DFT results

We ran r2SCAN+rVV10 on Sr₂CeNpP₄ [P2/m] and found that its valence-band separation Ev1 − Ev2 within the VBM spin channel is 0.01 eV.
We ran r2SCAN+rVV10 on Cs₂NiRh₂Se₄ [Fmmm] and found that its valence-band separation Ev1 − Ev2 within the VBM spin channel is 0.00 eV.
We ran r²SCAN on Sr2CuUS5 [Cmc21] and found that its valence-band separation Ev1 − Ev2 within the VBM spin channel is 0.12 eV.
When KUBr5 [C2/c] is calculated with r2SCAN+U, the valence-band separation Ev1 − Ev2 within the VBM spin channel is 0.00 eV.
We ran r2SCAN+rVV10 on Rb₃PaPu₃Se₈ [R3̄m] and found that its valence-band separation Ev1 − Ev2 within the VBM spin channel is 0.60 eV and its energy separation between the spin-up and spin-down valence-band maxima is 1.88 eV.
We ran r2SCAN+rVV10 on Na₃Ce₂NpTe₆ [C2/m] and found that its valence-band separation Ev1 − Ev2 within the VBM spin channel is 0.00 eV and its energy separation between the spin-up and spin-down valence-band maxima is 0.88 eV.
When C22H32CuF2N4O6 [P-1] is calculated with r2SCAN+rVV10, the valence-band separation Ev1 − Ev2 within the VBM spin channel is 0.83 eV and the energy separation between the spin-up and spin-down valence-band maxima is 0.34 eV.
When neptunite (KNa₂LiFe₂Ti₂Si₈O₂₄) is calculated with r2SCAN+U, the valence-band separation Ev1 − Ev2 within the VBM spin channel is 0.00 eV and the energy separation between the spin-up and spin-down valence-band maxima is 1.29 eV.
We ran r2SCAN+rVV10 on CsNaPaBr₆ [P3̄1c] and found that its valence-band separation Ev1 − Ev2 within the VBM spin channel is 0.00 eV and its energy separation between the spin-up and spin-down valence-band maxima is 2.48 eV.
We ran r2SCAN+U+rVV10 on K₂CdFeCl₆ [P1̄] and found that its valence-band separation Ev1 − Ev2 within the VBM spin channel is 0.57 eV.
When Cs2LiCeCl6 [Fm-3m] is calculated with r2SCAN+U, the valence-band separation Ev1 − Ev2 within the VBM spin channel is 2.09 eV and the energy separation between the spin-up and spin-down valence-band maxima is 2.11 eV.
When C9H3FMn2O6 [C2/c] is calculated with r2SCAN+rVV10, the valence-band separation Ev1 − Ev2 within the VBM spin channel is 0.08 eV.
When Rb3Ce2InSe6 [C2/m] is calculated with r2SCAN+rVV10, the valence-band separation Ev1 − Ev2 within the VBM spin channel is 0.00 eV and the energy separation between the spin-up and spin-down valence-band maxima is 1.55 eV.
We ran r2SCAN+U on Mn2AlO4 [Pnma] and found that its valence-band separation Ev1 − Ev2 within the VBM spin channel is 0.00 eV.
We ran r2SCAN+U+rVV10 on chromium pentafluoride (CrF₅) [P2₁] and found that its valence-band separation Ev1 − Ev2 within the VBM spin channel is 0.00 eV.
When Na₃Cd₂FeO₆ [C2/m] is calculated with r2SCAN+U, the valence-band separation Ev1 − Ev2 within the VBM spin channel is 0.00 eV.
When NaPb₂MoF₈ [P2/m] is calculated with r2SCAN+U, the valence-band separation Ev1 − Ev2 within the VBM spin channel is 0.14 eV.
We ran r2SCAN+rVV10 on CsCrP2Se4S3 [C2] and found that its valence-band separation Ev1 − Ev2 within the VBM spin channel is 0.10 eV.
When LaCrUO₆ [P3̄1c] is calculated with r2SCAN+U, the valence-band separation Ev1 − Ev2 within the VBM spin channel is 0.00 eV.
We ran r2SCAN+U on double perovskite La₂MnCrO₆ and found that its valence-band separation Ev1 − Ev2 within the VBM spin channel is 0.64 eV.
When iron(II) fluoride (FeF₂) [Pbcn] is calculated with r2SCAN+U, the valence-band separation Ev1 − Ev2 within the VBM spin channel is 0.00 eV.
When Li₂MgPuSe₄ [P2/m] is calculated with r²SCAN, the valence-band separation Ev1 − Ev2 within the VBM spin channel is 0.01 eV.
We ran r2SCAN+rVV10 on TlUS₃ [Pm3̄m] and found that its valence-band separation Ev1 − Ev2 within the VBM spin channel is 0.00 eV.
We ran r²SCAN on Fr₃Am(PO₄)₂ [P3̄m1] and found that its valence-band separation Ev1 − Ev2 within the VBM spin channel is 0.00 eV.